DFT results

| Compound | Symmetry | Method | Interband ε2 averaged over 800–2500 nm |
|---|---|---|---|
| Ca-Cu-In compound CaCu4In8 | I4/mmm | r2SCAN meta-GGA | 75 |
| Zr3NiPtAuAl3 | P-6 | r2SCAN meta-GGA | 41 |
| Ba-Rh-Sn compound BaRhSn2 | Cmcm | r2SCAN meta-GGA | 23 |
| Hf-Ta-Zn compound Hf2TaZn | P4/mmm | r2SCAN meta-GGA | 24 |
| BaCa2Zn | I4/mmm | r2SCAN meta-GGA | 33 |
| Sc4GeTeSe2 | P2/m | r2SCAN meta-GGA | 8.7 |
| Rh-Ir-Cu compound Rh5Ir4Cu | P4/mmm | r2SCAN meta-GGA | 87 |
| La-Pt-Zn compound LaPt4Zn | P-6m2 | r2SCAN meta-GGA | 41 |
| Sr-Pd-Ga compound SrPd6Ga4 | P-6m2 | r2SCAN meta-GGA | 41 |
| Au-Zn compound Au2Zn3 | Cmcm | r2SCAN meta-GGA | 41 |
| iridium telluride (IrTe2) | C2 | r2SCAN+rVV10 | 25 |
| La4GeBiS2 | P2/m | r2SCAN+rVV10 | 5.9 |
| Ti-Ni-Cu compound Ti3Ni2Cu3 | P-62m | r2SCAN meta-GGA | 44 |
| scandium nickel phosphide (Sc2NiP) | Amm2 | r2SCAN meta-GGA | 22 |
| lanthanum copper indium silicide (LaCu2InSi) | P4/nmm | r2SCAN meta-GGA | 22 |
| BiRe2O6 | C2/c | r2SCAN meta-GGA | 13 |
| Hf-Rh-In compound Hf2Rh3In2 | R-3m | r2SCAN meta-GGA | 26 |
| manganese rhodium iridium oxide (MnRh2IrO8) | Cmmm | r2SCAN+U | 15 |
| scandium platinum germanide (Sc2Pt2Ge3) | Cmcm | r2SCAN meta-GGA | 24 |
| La4PtTe2S | P2/m | r2SCAN+rVV10 | 16 |
| Mg-Ni-Au compound Mg6NiAu5 | Cmmm | r2SCAN meta-GGA | 27 |
| Ti-Ir-Pd-Zn compound TiIrPdZn | I-4m2 | r2SCAN meta-GGA | 25 |
| strontium magnesium germanide (SrMg2Ge) | P4/nmm | r2SCAN meta-GGA | 15 |
| Sr-Zn-Ga-Al compound Sr2Zn3Ga4Al | P-4m2 | r2SCAN meta-GGA | 20 |
| V-Rh-Ir compound V3RhIr2 | P4/mmm | r2SCAN meta-GGA | 30 |
| Pt-Zn-Ga compound PtZn2Ga | P63/mmc | r2SCAN meta-GGA | 14 |
| CaAu4Al | Cmcm | r2SCAN meta-GGA | 57 |
| silver gold germanide (AgAu8Ge2) | C2/m | r2SCAN meta-GGA | 58 |
| titanium rhodium germanide (TiRhGe) | Pnma | r2SCAN meta-GGA | 30 |
| La2YSi2 | P4/mbm | r2SCAN meta-GGA | 26 |
| La6Sb2TeS3 | C2/m | r2SCAN+rVV10 | 17 |
| Y5AsTe4 | I4/mmm | r2SCAN+rVV10 | 10 |